## ZnFe2Cl8 (C2/m)
r2SCAN+U+rVV10 results
energy of formation: -1.1 eV/atom

## Ag2HgSnSe4 (Pmn21, #31)
r2SCAN+rVV10 results
energy of formation: -0.3 eV/atom

## Li3Np2ZrS6 (C2/m, #12)
r²SCAN results
energy of formation: -1.8 eV/atom

## Y3Mg2Cu3 (P63/mcm, #193)
r²SCAN results
energy of formation: -0.2 eV/atom

## PdV4Se8 (F-43m, #216)
r²SCAN results
energy of formation: -0.8 eV/atom

## TiSnPtS6 (P3m1, #156)
optB88-vdW results
energy of formation: -0.8 eV/atom

## ordered K0.25Rb0.25Li0.5I (Amm2, #38)
r²SCAN results
energy of formation: -1.7 eV/atom

## CaSO4 (P6222, #180)
r²SCAN results
energy of formation: -2.4 eV/atom
lab value: formation enthalpy -340.64 kcal/mol (α, soluble)

## Ti3TaN2 (Cmcm)
r²SCAN results
energy of formation: -1.3 eV/atom

## ZrMoSi (Pnma, #62)
r²SCAN results
energy of formation: -0.8 eV/atom

## C14H12N2O3 (P-1, #2)
r2SCAN+rVV10 results
energy of formation: -0.2 eV/atom

## HfTa2V3C6 (P4/mmm, #123)
GGA-PBEsol results
energy of formation: -0.6 eV/atom

## AgAlCr4Te8 (F-43m, #216)
r2SCAN+rVV10 results
energy of formation: -0.4 eV/atom

## CaCo2(PO4)2 (C2/c, #15)
r2SCAN+U results
energy of formation: -2.4 eV/atom

## Ti5Bi2 (C2/m, #12)
r²SCAN results
energy of formation: -0.2 eV/atom

## Ta6BSi2 (P-62m, #189)
BLYP results
remark: doubtful: it includes the strain energy of another functional's geometry
energy of formation: -0.3 eV/atom